Formula	Symmetry	System	Functional	Remark	Result
In2Te3	Cc, No. 9	free holes	HSE06+SOC	-	peak relaxation-time-normalized power factor at 600 K with S at least 100 μV K⁻¹ in absolute value 10 ×10¹⁰ W/(m K² s)
BaYFe2O5	P4/mmm, No. 123	-	r2SCAN+U	-	m*_DOS (electrons) 8.8 m_0; Nc at 300 K 6.6e+20 per cm³; energy offset of the next same-spin conduction band 0.47 eV; hole eff. mass 1.6 m_0; density-of-states mass md* for holes 6.4 m_0; valence-band effective DOS at 300 K 4.1e+20 per cm³
Cs4BiSb3	P21, No. 4	-	r²SCAN	-	ρ 4.66 g/cc
Fe2VAl	Fm-3m	-	r²SCAN	-	theoretical E_gap 0.17 eV
LiEuPSe4	Ama2	-	r2SCAN+rVV10	-	maximum integrated spin magnetization within an atomic sphere 6.83 μB; energy of the lowest competing magnetic order relative to the lowest altermagnetic order -0.9 meV per magnetic atom
YbPtP	P-6m2, No. 187	-	r²SCAN	-	interband contribution to ε2 at 3 eV 7.9; interband contribution to ε2 at 5 eV 7.1
MnPt5Sb	P4/mmm, No. 123	-	r²SCAN	-	average volume of manganese atoms by Bader partitioning 9.7 Å3; average volume of platinum atoms by Bader partitioning 18.3 Å3; average volume of antimony atoms by Bader partitioning 16.8 Å3
Ca6Rh2Pt	Immm, No. 71	-	r²SCAN	-	interband contribution to ε2 at 3 eV 8.2; interband contribution to ε2 at 5 eV 3.9
Nd2MoO6	I41/acd, No. 142	-	r²SCAN	4f levels left out	rate of change of the band gap with pressure -47.0 meV/GPa; theoretical change in band gap per unit volumetric strain 5.31 eV; theoretical volume deformation potential of the minimum direct band gap 4.85 eV; bulk modulus −V(∂P/∂V) 113 GPa
MnPtAl	P63/mmc, No. 194	-	r²SCAN	-	unsigned on-site spin magnetic moment (Mn, w/ SOC) 3.95 μB; total spin magnetic moment with spin-orbit coupling 3.97 μB per formula unit
RbTmP4O12	P21/c	Tm vacancy	HSE	further charges may be stable; 4f levels left out	(−1/−2) thermodynamic transition level above the valence band edge 2.41 eV; (−1/−2) thermodynamic transition level below the conduction band edge 5.17 eV; (−2/−3) thermodynamic transition level above the valence band edge 2.62 eV; (−2/−3) thermodynamic transition level below the conduction band edge 4.96 eV
RbNiThS3	Cmcm, No. 63	-	r2SCAN+rVV10	-	m*_DOS (electrons) 8.6 m_0; Nc at 300 K 6.3e+20 per cm³; energy offset of the next same-spin conduction band 0.00 eV; hole eff. mass 4.1 m_0; density-of-states mass md* for holes 8.1 m_0; valence-band effective DOS at 300 K 5.8e+20 per cm³
TaPt2Cu	P4/mmm, No. 123	-	mBEEF	-	volume per atom 14.4 Å3/atom
Si	-	Cd_Si	r2SCAN, against HSE06's band edges	-	deepest defect level measured from the nearest band edge 0.47 eV
CoNi9Pt2	P4/mmm, No. 123	-	r²SCAN	-	slope of ln(magnetic moment) vs. ln(volume) 0.59; bulk modulus −V(∂P/∂V) 223 GPa
BaAgZn3	Fmm2, No. 42	-	r²SCAN	-	theoretical E_gap 0.00 eV
Pnma BaCu2S2(001) on P-3m1 SrMg2Bi2(0001)	-	-	r2SCAN+rVV10	-	ideal work of separation 1.21 J/m²; minimum atom–atom distance between film and substrate 2.46 Å; dipole-induced potential shift at the interface 1.35 eV
Gd2TiO5	Pnma, No. 62	-	r²SCAN	-	mean coefficient of linear thermal expansion at 100 K 3.2 ×10⁻⁶ K⁻¹; mean coefficient of linear thermal expansion at 200 K 6.1 ×10⁻⁶ K⁻¹; mean coefficient of linear thermal expansion at 300 K 7.4 ×10⁻⁶ K⁻¹; mean coefficient of linear thermal expansion at 400 K 8.0 ×10⁻⁶ K⁻¹; mean coefficient of linear thermal expansion at 500 K 8.4 ×10⁻⁶ K⁻¹; mean coefficient of linear thermal expansion at 700 K 8.7 ×10⁻⁶ K⁻¹
Ga4SnS7	Pc, No. 7	V_Ga, site at 0.5 0.07 0.0, multiplicity 2, Wyckoff letter a	r2SCAN with HSE06 band edges	further charges may be stable	luminescence band width at 300 K for capture of an electron by the defect with charge -2 0.42 eV
BaZnOTe	P63mc	-	r2SCAN+rVV10	-	average on-site IFC (Ba) 91 N/m; average on-site IFC (Zn) 124 N/m; average on-site IFC (O) 130 N/m; average on-site IFC (Te) 92 N/m
GaN	-	(C_Ga + In_Ga) complex	HSE	shallow levels aren't counted	highest charge state in which the defect is stable 2 e; q_min (most negative stable charge) 0 e
Nb2O2(Se2O5)(SeO3)2	Pc, No. 7	self-trapped hole (STH)	r²SCAN	-	stabilisation energy of the self-trapped state 0.61 eV; energy level above the valence band maximum 1.70 eV; strain energy of the distorted lattice 1.09 eV
Ag2PbO2	C2/c, No. 15	conduction electrons	r2SCAN+SOC	-	peak τ-scaled power factor σS²/τ at 300 K 3.1 ×10¹⁰ W/(m K² s); peak τ-scaled power factor σS²/τ at 600 K 11 ×10¹⁰ W/(m K² s); peak τ-scaled power factor σS²/τ at 900 K 23 ×10¹⁰ W/(m K² s)
CaZnPI	R-3m, No. 166	-	r2SCAN+rVV10	-	effective hole mass parallel to the ab plane 0.51 m_0; hole eff. mass (c direction) 19 m_0